DFT results

crystal & symmetry & theory & result \\
\hline
Na$_{2}$SbAsSeS$_{3}$ & No. 1 & at 0 K, r²SCAN+rVV10 & largest clamped electro-optic coefficient 29.52 pm/V; highest clamped EO figure of merit n³r 819.5 pm/V; n³r^S/ε in the optimum orientation (ε ∥ applied field) 48.71 pm/V \\
Nd$_{4}$O$_{4}$Se$_{3}$ & No. 38 & at 0 K, r²SCAN+rVV10 & largest clamped electro-optic coefficient 8.65 pm/V; constant-strain EO figure of merit n³r in the most favorable direction 268.6 pm/V; n³r^S/ε in the optimum orientation (ε ∥ applied field) 23.99 pm/V \\